Simulation summary

| Crystal | Symmetry | Method | Remark | Result |
|---|---|---|---|---|
| Bi₄Mg₅Sr | P-3m1, no. 164 | r²SCAN+rVV10 | - | compression modulus 40 GPa |
| stillwellite-type SrBPO₅ | - | WC | - | calculated width of the largest electronic gap close to EF 5.508 eV; calculated highest occupied to lowest unoccupied eigenvalue gap 5.508 eV |
| Al₄ZnAu₃Ca₂ | P-4m2, no. 115 | r²SCAN | metallic, and in good metals electrons carry most of the heat | K/μ 3.19; speed of sound (longitudinal) 4.12 km s⁻¹; shear-wave speed cs 1.94 km s⁻¹; average elastic wave velocity vm 2.18 km s⁻¹; Debye temperature 240 K; minimum phonon thermal conductivity 0.61 W m-1 K-1 |
| FeMg₃Si₂O₈ | P2₁/c, no. 14 | r²SCAN+U shifted to the HSE06 gap | - | refractive index n along [010] at λ = 589 nm 1.69; refractive index (589 nm, 15° from c) 1.71; refractive index at 589 nm in a direction 23° from the a axis 1.72 |
| Ir₂Ba₂Si₂B | C2/m, no. 12 | r²SCAN | - | principal EFG component Vzz at the Ba site 6.32 ×10²¹ V/m²; asymmetry parameter η of the Ba EFG tensor 0.86; magnitude of the Ba quadrupole coupling constant 36.1 MHz; highest pure quadrupole resonance frequency of barium 20.1 MHz; principal EFG component Vzz at the Si site 3.64 ×10²¹ V/m²; asymmetry parameter η of the Si EFG tensor 0.40 |
| WTe₃O₁₂ | P2, no. 3 | r²SCAN | - | elastic modulus c44 56.0 GPa; elastic modulus c55 19.2 GPa; elastic modulus c66 37.8 GPa; elastic modulus c15 -0.3 GPa; elastic modulus c25 -6.3 GPa; elastic modulus c35 -1.1 GPa |
| BiCuHf₃ | C2/m, no. 12 | r²SCAN | - | real part of the dielectric function at 633 nm 1.7; imaginary part of the relative permittivity at 633 nm 20 |
| V₂CrO₆ | P-1, no. 2 | r²SCAN+U | - | rigidity modulus 42.4 GPa; elastic modulus (E) 108 GPa; Poisson's coefficient ν 0.28; ρ 3.60 g/cm³; bulk modulus B 79.3 GPa; universal anisotropy factor AU 0.59 |